Calculated properties

PBEsol+DMFT run on Hf2VSSe5 (space group P3m1) finished: γ = 71.361 mJ/(mol K²)
PBEsol+DMFT run on Rh2NiAl3 (space group P4/mmm) finished: γ = 7.194 mJ/(mol K²)
PBEsol+DMFT run on HfNbSe2Te2 (space group C2/m), +0.5% biaxial strain in the (100) plane finished: γ = 8.766 mJ/(mol K²)
PBEsol+DMFT run on MnAl5 (space group P-62m) finished: γ = 5.508 mJ/(mol K²)